Simulation summary

## Ag4Au3In2 [P-1]
r²SCAN results
mean interband ε2 from 800 to 2500 nm: 44

## Zr2TaRh3 [Immm]
r²SCAN results
mean interband ε2 from 800 to 2500 nm: 31